DFT results

Ba$_{2}$Sr$_{6}$Ca$_{3}$ (R$\bar{3}$m, no. 166) by r2SCAN => volume of the conventional unit cell (hexagonal axes, Z = 3) 1804 Å³
CaBi$_{2}$O$_{5}$ (Pbca, no. 61) by r2SCAN => volume of the conventional unit cell 983.0 Å³, number of atoms in the cell 64, volume per atom 15.36 Å³
KInS$_{3}$ (Cmc2$_{1}$, no. 36) by r2SCAN => volume of the conventional unit cell (Z = 4) 537.9 Å³
Pb4S3Se (R-3m) by PW91 => volume of the conventional unit cell (hexagonal axes) 673.4 Å³, number of formula units Z 3, volume per atom 28.06 Å³